Simulation summary

Q: What does DFT-r2SCAN give for W4RuRhAg2 (Pmma) (2 + 2 superlattice)?
A: The mean separation ⟨d⟩ between rhodium and its 12 closest neighbors is 2.798 Å.